Simulation summary

When CsNaCdS2 in I-4m2 is calculated with r2SCAN+rVV10, the elastic constant (C11) is 57.5 GPa, the elastic constant (C12) is 15.4 GPa, the elastic constant (C13) is 15.3 GPa, the elastic constant (C33) is 37.0 GPa, the elastic constant (C44) is 11.1 GPa and the elastic constant (C66) is 19.9 GPa.